First-principles data

Formula & Space group & observed & Functional & Result \\
\hline
Ga$_{2}$AlTe$_{3}$ & C2/m & - & r2SCAN+rVV10 & band gap pressure coefficient -96.7 meV/GPa; calculated V(dE_g/dV) 1.84 eV; calculated V(∂E$_{g}$^dir/∂V) 1.44 eV; B 19.0 GPa \\
Sr5Au2O8 & I4/mmm & - & r2SCAN meta-GGA & band gap pressure coefficient 6.9 meV/GPa; calculated V(dE_g/dV) -0.70 eV; calculated V(∂E$_{g}$^dir/∂V) -0.70 eV; B 101 GPa \\
LaSb$_{3}$Te$_{6}$ & P2$_{1}$/m & - & r2SCAN+rVV10 & band gap pressure coefficient -19.3 meV/GPa; calculated V(dE_g/dV) 0.54 eV; calculated V(∂E$_{g}$^dir/∂V) -0.25 eV; B 28.0 GPa \\
Cs$_{3}$CoCl$_{5}$ & I4/mcm & - & r2SCAN+U+rVV10 & band gap pressure coefficient -56.3 meV/GPa; calculated V(dE_g/dV) 0.94 eV; calculated V(∂E$_{g}$^dir/∂V) 0.91 eV; logarithmic volume derivative of the magnetic moment 0.00; B 16.6 GPa \\
ordered Hg$_{0.5}$Zn$_{0.5}$Se & P$\bar{4}$m2 & - & r2SCAN+rVV10 & band gap pressure coefficient 38.9 meV/GPa; calculated V(dE_g/dV) -2.34 eV; calculated V(∂E$_{g}$^dir/∂V) -2.34 eV; B 60.2 GPa \\
C$_{13}$H$_{14}$ClN$_{5}$ & P$\bar{1}$ & - & r2SCAN+rVV10 & band gap pressure coefficient -135 meV/GPa; calculated V(dE_g/dV) 1.58 eV; calculated V(∂E$_{g}$^dir/∂V) 1.58 eV; B 11.7 GPa \\
CsYZnSe$_{3}$ & Cmcm & - & r2SCAN+rVV10 & band gap pressure coefficient -69.0 meV/GPa; calculated V(dE_g/dV) 1.91 eV; calculated V(∂E$_{g}$^dir/∂V) 0.21 eV; B 27.7 GPa \\
CeOCl & P4/nmm & - & r2SCAN+U & band gap pressure coefficient -48.6 meV/GPa; calculated V(dE_g/dV) 3.67 eV; calculated V(∂E$_{g}$^dir/∂V) 3.67 eV; logarithmic volume derivative of the magnetic moment 0.03; B 75.5 GPa \\
AlPS4 & I-4 & - & r2SCAN meta-GGA & band gap pressure coefficient -108 meV/GPa; calculated V(dE_g/dV) 2.78 eV; calculated V(∂E$_{g}$^dir/∂V) 0.31 eV; B 25.8 GPa \\
STAS (Sr$_{3}$Al$_{3}$TaSi$_{2}$O$_{14}$) & - & - & r2SCAN meta-GGA & band gap pressure coefficient 34.9 meV/GPa; calculated V(dE_g/dV) -3.76 eV; B 108 GPa \\
BiCu$_{7}$O$_{12}$ & Im$\bar{3}$ & - & r2SCAN meta-GGA & band gap pressure coefficient 2.0 meV/GPa; calculated V(dE_g/dV) -0.41 eV; calculated V(∂E$_{g}$^dir/∂V) -0.50 eV; logarithmic volume derivative of the magnetic moment 0.21; B 205 GPa \\
ZnSnP$_{2}$ & P$\bar{4}$m2 & ZnSnP2 (chalcopyrite, I-42d): pressure slope of the gap = 75 meV/GPa (300 K, absorption), bulk modulus = 69.4 GPa (298 K) & r2SCAN meta-GGA & band gap pressure coefficient 34.6 meV/GPa; calculated V(dE_g/dV) -2.58 eV; calculated V(∂E$_{g}$^dir/∂V) -4.32 eV; B 74.6 GPa \\
RbFeMo$_{2}$O$_{8}$ & P$\bar{3}$ & - & r2SCAN+U & band gap pressure coefficient 72.1 meV/GPa; calculated V(dE_g/dV) -1.05 eV; calculated V(∂E$_{g}$^dir/∂V) -1.01 eV; logarithmic volume derivative of the magnetic moment 0.01; B 14.6 GPa \\
Gd$_{2}$W$_{4}$O$_{15}$ & P2$_{1}$/c & - & r2SCAN meta-GGA & band gap pressure coefficient 22.3 meV/GPa; calculated V(dE_g/dV) -1.01 eV; calculated V(∂E$_{g}$^dir/∂V) 0.24 eV; logarithmic volume derivative of the magnetic moment 0.01; B 45.4 GPa \\
Ag$_{2}$MgGeS$_{4}$ & I$\bar{4}$ & - & r2SCAN meta-GGA & band gap pressure coefficient 39.7 meV/GPa; calculated V(dE_g/dV) -2.41 eV; calculated V(∂E$_{g}$^dir/∂V) -2.41 eV; B 60.7 GPa \\
YCuMnTe$_{3}$ & Cmcm & - & r2SCAN+rVV10 & band gap pressure coefficient -33.9 meV/GPa; calculated V(dE_g/dV) 0.73 eV; calculated V(∂E$_{g}$^dir/∂V) 0.74 eV; logarithmic volume derivative of the magnetic moment 0.06; B 21.6 GPa \\